Formula & Symmetry & Method & Electron MFP at 300 K [nm] \\
\hline
GaCu$_{2}$La$_{2}$ & Immm & phonons alone in PBEsol, at 300 K & 1.2 \\